{"formula": "Np2O2BrCl", "sg": "P4mm", "xc": "r²SCAN+U", "E above hull [meV atom⁻¹]": 5, "D_calc [g/cc]": 8.70}
{"formula": "ScPtAs", "sg": "F-43m", "xc": "HSE06", "calculated band gap [eV]": 0.00}